When the neutral V(Fe) defect (site 2 of 3) in intermetallic Ti4Fe3Pd (P4/mmm) (32-atom host supercell) is calculated with PBEsol+DMFT, the largest paramagnetic-state d-shell local moment at long times is 0.496 μ_B and the max. instantaneous d moment is 1.805 μ_B.